First-principles data

crystal; symmetry; case; method; remark; result
La2O2(O2); Amm2; -; r2SCAN; signs depend on the cell's orientation; "13 component of the linear electro-optic tensor r 2.96 pm/V; 42 component of the linear electro-optic tensor r -1.44 pm/V; 33 component of the linear electro-optic tensor r 1.37 pm/V; 51 component of the linear electro-optic tensor r 1.20 pm/V; 23 component of the linear electro-optic tensor r 0.28 pm/V"
CaYLi2Sn2; P-3m1; -; PET-MAD-S 1.6 (machine-learned potential); -; "shear modulus (VRH average) 31.18 GPa; polycrystalline Young's modulus (Hill) 74.73 GPa; C11 97.25 GPa; C12 20.77 GPa; C13 21.19 GPa; C33 59.66 GPa"
KLiSnBr6; P-31c; -; r2SCAN+rVV10; -; "energy above the ground-state hull 43 meV atom⁻¹; atomization energy per atom 2.90 eV per atom; calculated density 3.72 g/cm³; formation energy with SOC -1.239 eV per atom"
La4Ga2O9; P21/c; electrons; r2SCAN+SOC; -; "thermoelectric power at 300 K and a carrier density of 1e+18 cm⁻³ -414 uV/K; thermoelectric power at 300 K and a carrier density of 1e+19 cm⁻³ -222 uV/K; thermoelectric power at 300 K and a carrier density of 1e+20 cm⁻³ -78 uV/K"
Cs2NaMnH6; P-3m1; (11-20)-oriented surface, 6.2 Å thick; PBEsol; -; magnetic moment per atom 0.20 μB per atom
zinc-blende InP; -; under biaxial strain of +2% in the (110) plane, other dimensions fixed; Vashishta (force field); -; "E_strain 9.953 meV atom⁻¹; mean in-plane stress (negative in compression) 2.999 GPa"
Al(100)–ZrSe2 monolayer interface; -; -; r2SCAN+rVV10; -; "ideal work of separation (unrelaxed) 0.498 J/m2; monolayer–substrate separation 2.804 Å; WF of the contact 4.406 eV; vacuum level shift on adding the 2D layer 0.692 eV"
TlYO3; R-3; -; r2SCAN shifted to the HSE06 gap; -; "ordinary refractive index at 589 nm 2.25; c-axis refractive index at 589 nm 2.16"
Fr2Ti2O5; C2/m; at 300 kelvin; r2SCAN+U; -; "κ-weighted median phonon group velocity for transport along the most conductive direction 1.5 km/s; median τph (heat carriers, highest-κ direction) 4.8 ps"
CrVMoO7; P-1; -; r2SCAN+U; -; "24 component of the elastic stiffness tensor in Voigt notation -0.5 GPa; 25 component of the elastic stiffness tensor in Voigt notation -4.1 GPa; 26 component of the elastic stiffness tensor in Voigt notation 9.6 GPa; 34 component of the elastic stiffness tensor in Voigt notation 5.7 GPa; 35 component of the elastic stiffness tensor in Voigt notation -24.5 GPa; 36 component of the elastic stiffness tensor in Voigt notation 0.7 GPa"
MgGaF5; C2221; O atom occupying a F lattice site, Wyckoff position 4a (0.66, 0, 0); r2SCAN with HSE06 band edges; -; "E_ZPL (hole capture, initial charge -1) 4.41 eV; reorganization energy for hole capture by the q = -1 defect 1.78 eV; ⟨ħω⟩ (h⁺ capture, initial q = -1) 55 meV; S (Huang–Rhys, lower bound) for h⁺ capture at q = -1 32.3; classical activation barrier to radiationless hole capture at a centre of charge -1 0.97 eV; free-to-bound emission peak (radiative hole capture, initial q = -1) 2.63 eV"
Pa6UN12; R-3; -; r2SCAN+SOC; -; "SOC-induced valence-band spin splitting 0.00 meV; α (VB spin splitting) 0.00 eV Å; conduction-band spin splitting 0.00 meV; coefficient α of the linear-in-k spin splitting in the conduction band 0.00 eV Å"